First-principles data

Task: estimate the GFN1-xTB (tight binding) result for ordered Sn₀.₁₂₅Ge₀.₁₂₅Si₀.₇₅ in Pm, monoclinic.
Answer: volume per atom 23.3 Å3/atom

Task: estimate the r²SCAN + SOC result for hole transport in CaSn₂S₃ in I4/mmm, tetragonal (remark: The undoped crystal's own electrons and holes change the coefficient by 10 μV/K or more up to 10¹⁹ per cm³ at 600 K and up to 10¹⁹ at 900 K, and the second set's often at heavier doping and lower temperature too. Those values hang on the gap, and on giving electrons and holes the same relaxation time. r2SCAN usually makes a gap too narrow. HSE06 gives these bands a gap of 0.47 eV).
Answer: maximum S²σ/τ at 900 K for abs(S) ≥ 100 μV/K 42 ×10¹⁰ W/(m K² s)

Task: estimate the r²SCAN+rVV10 result for K₃NbSe₄ in Pnma, orthorhombic.
Answer: formation energy per atom -1.31 eV atom⁻¹

Q: What does optB88-vdW give for a neutral Mg vacancy in Mg2AuIn in P4/mmm (32-atom cell)?
A: The electronic DOS in a window of about ±0.4 eV centered on the Fermi energy is 0.340 states/eV per atom.

Task: estimate the EV93 result for Li₂MnBr₂Cl₂ in Cmmm, orthorhombic (periodic 1/1 multilayer).
Answer: magnetic moment 0.71 Bohr magnetons per atom

Task: estimate the DFT (r2SCAN) result for Ta2O5 in Pmmn (at 600 K).
Answer: lattice heat conductivity 5.4 W/mK, phonon thermal conductivity of the isotopically pure crystal 5.4 W/mK, phonon thermal conductivity for a grain size of 100 nm 4.9 W/mK, lattice thermal diffusivity α_L 2.0 mm²/s, constant-volume heat capacity 2.75 MJ/(m³ K) and heat-capacity-weighted anharmonic linewidth (% of frequency) 6.3

Task: estimate the r²SCAN with HSE06 band edges result for phosphorus on the nitrogen site (PN) in γ-trigermanium tetranitride in Fd3̄m, cubic (remark: further charges may be stable).
Answer: ZPL position for electron capture by a center of charge +4 1.95 eV, relaxation energy E_rel (electron capture, initial charge +4) 0.76 eV, average phonon energy for electron capture in charge state +4 64 meV, lower bound on the Huang–Rhys factor S for electron capture in charge state +4 11.8, classical electron capture barrier for charge state +4 0.47 eV and luminescence peak if a centre of charge +4 captures an electron radiatively 1.20 eV

Q: What does DFT (r2SCAN) give for Li4VO4F in Cc?
A: The computed band gap E_g is 4.45 eV.

Task: estimate the DFT (r2SCAN) result for Nb4B2SnSe in P-6m2 (on the lattice of Nb4B2SnS) (remark: without LO-TO splitting).
Answer: ω_max(Γ) 660 cm^-1

Task: estimate the r²SCAN with HSE06 band edges result for a native oxygen interstitial (Oᵢ) in PbUO₂(SeO₃)₂ in Pmc2₁, orthorhombic (at the chemical potential limit most favorable to the defect) (remark: further charges may be stable).
Answer: formation energy ΔE_f with the Fermi level at the center of the bandgap 1.27 eV

Q: What does PET-OMat-S (machine-learned potential) give for TiCuAl₂ in P4/mmm, tetragonal (constrained to the ScCuAl₂ lattice)?
A: The lowest optical phonon frequency at Γ (imaginary shown as negative) is 103.3 cm^-1.

Task: estimate the DFT (r2SCAN) result for Mn3AlC in Pm-3m.
Answer: rms vibrational amplitude of manganese along a single axis at T = 298 K 0.076 Å, rms vibrational amplitude of aluminum along a single axis at T = 298 K 0.081 Å and rms vibrational amplitude of carbon along a single axis at T = 298 K 0.067 Å

Q: What does hybrid DFT (HSE06) give for magnesium on the copper site (MgCu) in Sr₂CuGaO₃S in P4/nmm, tetragonal?
A: The (0/+) charge transition level above the VBM is 2.04 eV and the donor ionization energy (0/+) is 0.02 eV.

Task: estimate the DFT (r2SCAN) result for Ti₆SnN in R3̄m, rhombohedral.
Answer: electric field gradient (EFG) V_zz at nitrogen nuclei 0.67 ×10²¹ V/m², EFG asymmetry parameter η at the N site 0.00, modulus of the nitrogen nuclear quadrupole coupling e²Qq/h 0.332 MHz and highest N NQR frequency 0.249 MHz

Task: estimate the DFT (r2SCAN) result for SiO2 in P6322 (remark: has imaginary modes).
Answer: most negative phonon frequency -56 cm^-1, upper limit of the phonon spectrum 1290 cm^-1 and maximum ω_LO(Γ) 1290 cm^-1

Q: What does PET-OMat-S (machine-learned potential) give for Ti₂NbSn in P4₂/mmc, tetragonal?
A: The volume per atom is 18.4 Å3/atom.

Q: What does AM05 give for Cr₇Ga in I4/mmm, tetragonal (remark: doubtful)?
A: The magnetic moment is 0.28 Bohr magnetons per atom.

Task: estimate the r²SCAN, for the best-conducting or the mean polarisation result for CaCu4Au in F-43m (remark: above a zero of ε1 at 4.82 eV that is too damped to count).
Answer: first plasmon energy E_p (best-conducting or mean polarisation) 9.20 eV

Task: estimate the DFT (r2SCAN) result for BaSrPt₂Sn₄ in Amm2, orthorhombic.
Answer: elastic tensor component C44 13.7 GPa, elastic tensor component C55 16.3 GPa and elastic tensor component C66 51.0 GPa

Q: What does r²SCAN+rVV10 with HSE06 band edges give for Ca(001) on top of LaOBr(001)?
A: The Φ_Bn is 0.42 eV.

Experiment gives Ca3N2 (cubic, Ia-3) a density of 2.67 g/cm³ (298 K).
Q: What does DFT (r2SCAN) give for Ca3N2 in C2/m?
A: The density is 2.88 g cm⁻³, the decomposition energy (negative if stable) is 39 meV atom⁻¹ and the E_coh is 4.08 eV atom⁻¹.

Q: What does DFT (r2SCAN) give for magnesium carbodiimide (MgCN₂) in R3̄m, rhombohedral?
A: The computed E_P at the smallest direct gap is 0.00 eV.

Task: estimate the DFT (r2SCAN) result for ZnMnAlS₄ in Imma, orthorhombic.
Answer: computed band gap E_g 0.00 eV

Q: What does EAM (force field) give for ordered Mo₀.₅W₁.₅Ta in P3̄m1, trigonal?
A: The shear modulus (VRH average) is 115.7 GPa, the Young's modulus (Voigt–Reuss–Hill average) is 301.5 GPa, the C11 is 415.1 GPa, the C12 is 178.1 GPa, the C13 is 171.7 GPa and the C33 is 422.8 GPa.

Q: What does r²SCAN+rVV10 give for GaSnSe₂ in I4/mcm, tetragonal?
A: The ε_2^inter(3 eV) is 8.0 and the ε_2^inter(5 eV) is 10.

Task: estimate the DFT (r2SCAN) result for Cd3TeO6 in R-3.
Answer: convex hull distance ΔE_hull 0.0 meV atom⁻¹, E_coh 3.57 eV atom⁻¹, density 6.88 g cm⁻³ and E_form (SOC) -1.306 eV atom⁻¹

Q: What does DFT (r2SCAN) give for CaCu5-type EuCu₅?
A: The ρλ along the worst axis is 18.3 ×10⁻¹⁶ Ω m² and the transport spin polarization is -19 %.

Task: estimate the DFT (r2SCAN) result for Ni2PdSi2 in C2/m.
Answer: ρλ along the worst axis 26.4 ×10⁻¹⁶ Ω m²

Task: estimate the DFT (PBEsol) result for Zr₂VB₄ in Immm, orthorhombic.
Answer: formation energy per atom -0.73 eV atom⁻¹

Q: What does r²SCAN+rVV10 give for amorphous Te₆₁As₃₉ (remark: a learned potential made the glass)?
A: The ε_∞ is 18.9 and the static dielectric constant ε_0 is 40.2.

Task: estimate the r²SCAN with HSE06 band edges result for titanium on the niobium site (TiNb) in Ca₂LaNbO₆ in R3, rhombohedral.
Answer: ZPL position for electron capture by a center of charge 0 3.98 eV, relaxation energy E_rel (electron capture, initial charge 0) 1.25 eV, average phonon energy for electron capture in charge state 0 60 meV, lower bound on the Huang–Rhys factor S for electron capture in charge state 0 20.9, classical electron capture barrier for charge state 0 1.49 eV and luminescence peak if a centre of charge 0 captures an electron radiatively 2.73 eV

Task: estimate the HSE06 + SOC result for HfS2 in R-3m.
Answer: Seebeck coefficient at zero doping and T = 900 K -214 μV K⁻¹